Calculations on electrons in Cu3PO4 (space group P-3m1) with HSE06 + spin-orbit coupling yield a Seebeck coefficient at 900 K (doping 1e+18 per cm³) of -663 μV/K, a Seebeck coefficient at 900 K (doping 1e+19 per cm³) of -465 μV/K, a Seebeck coefficient at 900 K (doping 1e+20 per cm³) of -268 μV/K and a Seebeck coefficient at 900 K (doping 1e+21 per cm³) of -85 μV/K.